First-principles data

Al₂SnTe (aluminum tin telluride) (space group I4̄2d); r2SCAN and r2SCAN+rVV10; largest component of the Pockels tensor: 3.59 pm/V; maximum n³r: 138 pm/V; largest electro-optic n³r normalised to the permittivity along the field: 10.3 pm/V
PbO (lead monoxide) (space group Pmn2₁); r2SCAN and r2SCAN+rVV10; largest component of the Pockels tensor: 18.8 pm/V; maximum n³r: 333 pm/V; largest electro-optic n³r normalised to the permittivity along the field: 9.53 pm/V